Simulation summary

* CsCoO₂ (I4̄2d, #122): r2SCAN+U unit-cell volume 285.9 Å³, number of atoms in the cell 16
* W₂MoSi₆ (C222, #21): PET-OMAD-S (machine-learned potential) unit-cell volume 239.1 Å³, number of formula units Z 2
* rock salt tin monotelluride (Fm3̄m, #225): GGA-PBEsol unit cell volume (8 atoms) 248.7 Å³
* YAgCuPb (F4̄3m, #216): PET-OMat-S (machine-learned potential) cell volume (16 atoms) 340.7 Å³, volume per atom 21.29 Å³
* Hf₃Os (Pm3̄m, #221): GGA-PBE unit-cell volume (Z = 1) 78.88 Å³
* SrSnP₂O₈ (P3̄, #147): SevenNet-l3i5 (machine-learned potential) cell volume V (12 atoms) 161.0 Å³, volume per atom 13.42 Å³
* HgZnSSe (P6₃mc, #186): SCAN unit cell volume 192.5 Å³, number of formula units Z 2, volume per atom 24.06 Å³
* Mo₇Au (P4/mmm, #123): mBEEF volume of the conventional unit cell (Z = 1) 124.4 Å³
* TiPtAl₂ (P4/mmm, #123): TPSS unit-cell volume 60.99 Å³, number of formula units Z 1
* SrNbO3 (Imma): GGA-PBEsol unit-cell volume 258.0 Å³, number of atoms in the cell 20
* C15 TaCo₂ (Fd3̄m, #227): HSEsol conventional cell volume 314.6 Å³, number of formula units Z 8
* beta-SO3 (P21/c): r²SCAN cell volume (Z = 4) 223.5 Å³, volume per atom 13.97 Å³
* SrCu2P2 (I4/mmm): r²SCAN unit cell volume 166.3 Å³, number of atoms in the cell 10
* WSbO5 (Pnma): GGA-PBEsol unit-cell volume 467.7 Å³, number of formula units Z 4
* cobalt(II) pyrophosphate (P2₁/c, #14): r²SCAN (remark: not the ground state) cell volume V 235.6 Å³, number of formula units Z 2
* FeCoNi₈ (P4/m, #83): MACE-MPA-0 (machine-learned potential) conventional cell volume (10 atoms) 110.5 Å³
* Pt₅Al (C2/m, #12): GGA-PBEsol unit cell volume (12 atoms) 177.3 Å³
* ordered Cd₀.₄Zn₀.₆S₀.₆Se₀.₄ (R3m, #160): Hartree-Fock unit cell volume (hexagonal axes, 30 atoms) 762.0 Å³
* K3Li2NbF9 (P-3m1): r²SCAN cell volume V 205.3 Å³, number of formula units Z 1
* MnP-type ZrTe (Pnma): MACE-MPA-0 (machine-learned potential) cell volume V (8 atoms) 196.1 Å³, volume per atom 24.51 Å³
* Sc₂BeB₅ (R3̄m, #166): GGA-PBE volume of the conventional unit cell (hexagonal axes, Z = 6) 442.1 Å³
* Nb₃ReRu₂ (P3̄m1, #164): r²SCAN volume of the conventional unit cell 95.52 Å³, number of formula units Z 1, volume per atom 15.92 Å³
* bismuth orthoborate (P2₁/c, #14): GGA-PBEsol volume of the unit cell 260.0 Å³, number of atoms in the cell 20
* NaPbAs (P6₃mc, #186): r²SCAN unit cell volume (Z = 2) 172.4 Å³
* CaYAu₂Ge₂ (P3̄m1, #164): GGA-PBEsol unit cell volume 125.4 Å³, number of formula units Z 1
* Ca2Cu3 (P-3m1): r²SCAN volume of the conventional unit cell (5 atoms) 118.3 Å³
* MgNbC2 (P4/mmm): GGA-PBE unit-cell volume (Z = 1) 45.41 Å³, volume per atom 11.35 Å³
* YCu (Pm3̄m, #221): r²SCAN unit-cell volume (2 atoms) 41.65 Å³
* La5Ni2Sn (Fmmm): r²SCAN unit cell volume (64 atoms) 1800 Å³
* Sr₃P₄ (Fdd2, #43): r²SCAN cell volume V 1463 Å³, number of atoms in the cell 56, volume per atom 26.12 Å³
* Tl₆In₃Br₁₄ (P3, #143): r2SCAN+rVV10 cell volume V (Z = 1) 780.9 Å³
* Sc₈C₄S₂IBr (Pmm2, #25): r²SCAN conventional cell volume 266.9 Å³, number of formula units Z 1